DFT results

orthorhombic SrYPt10 [Pmmm, orthorhombic] by r²SCAN → formation energy relative to the convex hull 0.0 meV/atom, cohesive energy E_c 5.90 eV/atom, density of states at the Fermi level 0.65 per eV per atom, unrenormalized Sommerfeld coefficient γ_0 18.5 mJ/(mol K²), mass per unit volume 16.03 g/cm^3, formation energy E_f calculated with spin–orbit coupling (SOC) -0.648 eV/atom
orthorhombic AgAu2Zn [Imm2, orthorhombic] by r²SCAN → formation energy relative to the convex hull 35 meV/atom, cohesive energy E_c 2.92 eV/atom, density of states at the Fermi level 0.28 per eV per atom, unrenormalized Sommerfeld coefficient γ_0 2.60 mJ/(mol K²), mass per unit volume 14.17 g/cm^3, formation energy E_f calculated with spin–orbit coupling (SOC) -0.130 eV/atom
NbMoGa [I4mm] by r²SCAN → formation energy relative to the convex hull 115 meV/atom, cohesive energy E_c 5.18 eV/atom, density of states at the Fermi level 0.36 per eV per atom, unrenormalized Sommerfeld coefficient γ_0 2.55 mJ/(mol K²), mass per unit volume 8.82 g/cm^3
triclinic Hg6As2Br2Cl [P-1, triclinic] by r2SCAN+rVV10 → formation energy relative to the convex hull 95 meV/atom, cohesive energy E_c 1.59 eV/atom, density of states at the Fermi level 0.10 per eV per atom, unrenormalized Sommerfeld coefficient γ_0 2.6 mJ/(mol K²), mass per unit volume 8.58 g/cm^3, formation energy E_f calculated with spin–orbit coupling (SOC) -0.230 eV/atom
hexagonal Zr3Rh2IrAl3 [P-62m, hexagonal] by r²SCAN → formation energy relative to the convex hull 28 meV/atom, cohesive energy E_c 6.03 eV/atom, density of states at the Fermi level 0.61 per eV per atom, unrenormalized Sommerfeld coefficient γ_0 12.87 mJ/(mol K²), mass per unit volume 8.05 g/cm^3, formation energy E_f calculated with spin–orbit coupling (SOC) -0.933 eV/atom
tetragonal Ca2Ni3CuGe4 [P-4m2, tetragonal] by r²SCAN → formation energy relative to the convex hull 29 meV/atom, cohesive energy E_c 4.25 eV/atom, density of states at the Fermi level 0.47 per eV per atom, unrenormalized Sommerfeld coefficient γ_0 11.0 mJ/(mol K²), mass per unit volume 6.20 g/cm^3
tetragonal MnAu5Bi [P4/mmm, tetragonal] by r²SCAN → formation energy relative to the convex hull 77 meV/atom, cohesive energy E_c 3.30 eV/atom, density of states at the Fermi level 0.35 per eV per atom, unrenormalized Sommerfeld coefficient γ_0 5.81 mJ/(mol K²), mass per unit volume 14.7 g/cm^3, formation energy E_f calculated with spin–orbit coupling (SOC) -0.060 eV/atom
trigonal Y2Zn6In [P-3m1, trigonal] by r²SCAN → formation energy relative to the convex hull 79 meV/atom, cohesive energy E_c 2.51 eV/atom, density of states at the Fermi level 0.60 per eV per atom, unrenormalized Sommerfeld coefficient γ_0 12.69 mJ/(mol K²), mass per unit volume 6.79 g/cm^3
orthorhombic YPS [Pnma, orthorhombic] by r²SCAN → formation energy relative to the convex hull 72 meV/atom, cohesive energy E_c 5.22 eV/atom, density of states at the Fermi level 0.012 per eV per atom, unrenormalized Sommerfeld coefficient γ_0 0.09 mJ/(mol K²), mass per unit volume 4.26 g/cm^3
CaCu2Sb2 [I4/mmm] by r²SCAN → formation energy relative to the convex hull 103 meV/atom, cohesive energy E_c 3.36 eV/atom, density of states at the Fermi level 0.42 per eV per atom, unrenormalized Sommerfeld coefficient γ_0 5.00 mJ/(mol K²), mass per unit volume 6.20 g/cm^3, formation energy E_f calculated with spin–orbit coupling (SOC) -0.371 eV/atom
tetragonal SrCuAgGe2 [I-4m2, tetragonal] by r²SCAN → formation energy relative to the convex hull 34 meV/atom, cohesive energy E_c 3.61 eV/atom, density of states at the Fermi level 0.30 per eV per atom, unrenormalized Sommerfeld coefficient γ_0 3.55 mJ/(mol K²), mass per unit volume 6.70 g/cm^3
Zr2PdAu3Al2 [P3m1] by r²SCAN → formation energy relative to the convex hull 49 meV/atom, cohesive energy E_c 4.80 eV/atom, density of states at the Fermi level 0.49 per eV per atom, unrenormalized Sommerfeld coefficient γ_0 9.20 mJ/(mol K²), mass per unit volume 10.71 g/cm^3, formation energy E_f calculated with spin–orbit coupling (SOC) -0.712 eV/atom
orthorhombic ZrTaSi [Pnma, orthorhombic] by r²SCAN → formation energy relative to the convex hull 0.0 meV/atom, cohesive energy E_c 6.89 eV/atom, density of states at the Fermi level 0.53 per eV per atom, unrenormalized Sommerfeld coefficient γ_0 3.75 mJ/(mol K²), mass per unit volume 9.27 g/cm^3, formation energy E_f calculated with spin–orbit coupling (SOC) -0.783 eV/atom
hexagonal YSc2Zn6 [P6/mmm, hexagonal] by r²SCAN → formation energy relative to the convex hull 29 meV/atom, cohesive energy E_c 2.73 eV/atom, density of states at the Fermi level 0.57 per eV per atom, unrenormalized Sommerfeld coefficient γ_0 12.06 mJ/(mol K²), mass per unit volume 5.83 g/cm^3
cubic TaMoZn4 [F-43m, cubic] by r²SCAN → formation energy relative to the convex hull 0.0 meV/atom, cohesive energy E_c 3.38 eV/atom, density of states at the Fermi level 0.40 per eV per atom, unrenormalized Sommerfeld coefficient γ_0 5.70 mJ/(mol K²), mass per unit volume 10.59 g/cm^3, formation energy E_f calculated with spin–orbit coupling (SOC) -0.135 eV/atom
BaSr2Mg2In2 [R-3m] by r²SCAN → formation energy relative to the convex hull 39 meV/atom, cohesive energy E_c 2.33 eV/atom, density of states at the Fermi level 0.31 per eV per atom, unrenormalized Sommerfeld coefficient γ_0 5.18 mJ/(mol K²), mass per unit volume 3.87 g/cm^3
monoclinic MnAg2Au8 [C2/m, monoclinic] by r²SCAN → formation energy relative to the convex hull 5 meV/atom, cohesive energy E_c 3.43 eV/atom, density of states at the Fermi level 0.28 per eV per atom, unrenormalized Sommerfeld coefficient γ_0 7.2 mJ/(mol K²), mass per unit volume 16.13 g/cm^3, formation energy E_f calculated with spin–orbit coupling (SOC) -0.123 eV/atom
La3Cu2Ga [Cmmm] by r²SCAN → formation energy relative to the convex hull 77 meV/atom, cohesive energy E_c 4.01 eV/atom, density of states at the Fermi level 0.85 per eV per atom, unrenormalized Sommerfeld coefficient γ_0 12.06 mJ/(mol K²), mass per unit volume 6.76 g/cm^3
orthorhombic ordered Hf1.5Zr0.5Ni [Cmcm, orthorhombic] by r²SCAN → formation energy relative to the convex hull 24 meV/atom, cohesive energy E_c 6.00 eV/atom, density of states at the Fermi level 0.72 per eV per atom, unrenormalized Sommerfeld coefficient γ_0 5.10 mJ/(mol K²), mass per unit volume 11.53 g/cm^3, formation energy E_f calculated with spin–orbit coupling (SOC) -0.324 eV/atom
orthorhombic Cu2SnO3 [Imm2, orthorhombic] by r²SCAN → formation energy relative to the convex hull 345 meV/atom, cohesive energy E_c 4.11 eV/atom, density of states at the Fermi level 0.18 per eV per atom, unrenormalized Sommerfeld coefficient γ_0 2.52 mJ/(mol K²), mass per unit volume 6.27 g/cm^3, formation energy E_f calculated with spin–orbit coupling (SOC) -0.843 eV/atom
monoclinic Mn5Si [C2/m, monoclinic] by r²SCAN → formation energy relative to the convex hull 59 meV/atom, cohesive energy E_c 3.60 eV/atom, density of states at the Fermi level 0.53 per eV per atom, unrenormalized Sommerfeld coefficient γ_0 7.50 mJ/(mol K²), mass per unit volume 6.69 g/cm^3
tetragonal Sr2Ir3PtSb4 [P-4m2, tetragonal] by r²SCAN → formation energy relative to the convex hull 54 meV/atom, cohesive energy E_c 4.72 eV/atom, density of states at the Fermi level 0.46 per eV per atom, unrenormalized Sommerfeld coefficient γ_0 10.9 mJ/(mol K²), mass per unit volume 10.59 g/cm^3, formation energy E_f calculated with spin–orbit coupling (SOC) -0.619 eV/atom
monoclinic La3MgRh [C2/m, monoclinic] by r²SCAN → formation energy relative to the convex hull 57 meV/atom, cohesive energy E_c 4.17 eV/atom, density of states at the Fermi level 0.86 per eV per atom, unrenormalized Sommerfeld coefficient γ_0 10.15 mJ/(mol K²), mass per unit volume 6.01 g/cm^3
orthorhombic ZrTa2C [Cmmm, orthorhombic] by r²SCAN → formation energy relative to the convex hull 67 meV/atom, cohesive energy E_c 7.78 eV/atom, density of states at the Fermi level 0.55 per eV per atom, unrenormalized Sommerfeld coefficient γ_0 5.16 mJ/(mol K²), mass per unit volume 11.87 g/cm^3, formation energy E_f calculated with spin–orbit coupling (SOC) -0.481 eV/atom